DFT results

Mg2Al2Se5 (P-3m1)
functional: r²SCAN+rVV10
abs(C_Q) for Al: 8.21 MHz
highest ν_NQR(Al): 2.46 MHz

RbH(110) [Fm-3m] on top of Cu2SiS3(010) [Cc]
functional: r²SCAN+rVV10
ideal work of separation (W_sep): 0.875 J/m^2
minimum distance across the interface d_min: 1.50 Å
interfacial dipole energy: -1.74 eV

AgS6Ti3 (R-3)
functional: DFT (r2SCAN)
absorption cross section per unit volume of a small sphere in water from 400 to 700 nm: 15 μm²/μm³
absorption cross section per unit volume of a small sphere in water from 700 to 1350 nm: 5.1 μm²/μm³

AlClSe (C2/m)
functional: r²SCAN+rVV10
aluminum electric field gradient (V_zz): -1.81 ×10²¹ V/m²
η_Q(Al): 0.36
abs(C_Q) for Al: 6.41 MHz
highest ν_NQR(Al): 1.88 MHz
selenium electric field gradient (V_zz): 5.67 ×10²¹ V/m²
η_Q(Se): 0.76

BrClI2K2Mg (Immm)
functional: DFT (r2SCAN)
lowest zone-centre optic mode frequency (negative when imaginary): 40.48 cm-1
direction-averaged optical dielectric constant: 2.987
polarization-averaged long-wavelength refractive index: 1.728

Mg2NiRuSb2 (Ibam)
functional: DFT (r2SCAN)
elastic constant C44: 28.6 GPa
elastic constant C55: 56.3 GPa
elastic constant C66: 24.0 GPa

HgISbTe (Cm), (010) surface, 6.4 Å film
functional: PET-OMat-S (machine-learned potential)
surface energy γ: 0.26 J/m^2

La3O6Y (Ia-3), substitutional Cl on the O site (ClO), in the growth that favours it most
functional: r²SCAN with HSE06 band edges
remark: further charges may be stable
formation energy (E_F = E_g/2): -0.12 eV